DFT results

Crystal; Symmetry; Theory; Remark; Total spin moment [μB/formula unit]
tetragonal SrCrO₃; P4/mmm; r2SCAN; -; 0.00
tetragonal GeAs₂O₅; I4̄; PBE; -; 0.00
CaCd2TeO6; Pc; r2SCAN; -; 0.00
monoclinic ZrB₈; C2/m; r2SCAN; -; 0.00
monoclinic Ag₃CoF₆; P2₁/c; r2SCAN+U; -; 0.00
rhombohedral PbY₂ZrO₆; R3; r2SCAN; -; 0.00
BiO(IO3); P21; r2SCAN; -; 0.00
monoclinic MnPdSb₄; P2/m; r2SCAN; -; 0.00
orthorhombic TiMoCo₂Al₄; Pmm2; PBE; another spin order may be lower; 1.84
tetragonal NiAu; P4/nmm; rMS-RPBEl; other calculations of this phase find no net moment; 0.67
monoclinic Li₃ZnAlS₄; Pc; r2SCANh; -; 0.00
monoclinic AsTeBr; C2/m; r2SCAN+rVV10; -; 0.00
tetragonal MnGaSn; I4mm; HSE06; not the ground state; 3.22
monoclinic Sc₈Te₃; C2/m; r2SCAN+rVV10; the magnetic order is undecided; 0.15
NaMgPd3Tl; P-6m2; r2SCAN; -; 0.00
tetragonal KMgSb; P4/nmm; r2SCAN+rVV10; -; 0.00
monoclinic NiIrO₄; P2/c; r2SCAN; the magnetic order is undecided; 0.00
trigonal CoNi₃Ag₄Cu₈; P3m1; LDA; another spin order may be lower; 2.70
orthorhombic ZnCo(SeO₃)₂; Pnn2; r2SCAN+U; -; 0.00
AgTiO3; Cmmm; HSE06; -; 0.00
monoclinic BaCr₂F₇; C2; r2SCAN; -; 7.0
tetragonal USb₂; P4/nmm; rMS-RPBEl; -; 0.00
rhombohedral Mg₅SiSb₂; R3̄m; r2SCAN+rVV10; -; 0.00
cubic NpAu₂Pb; Fm3̄m; r2SCAN; -; 3.95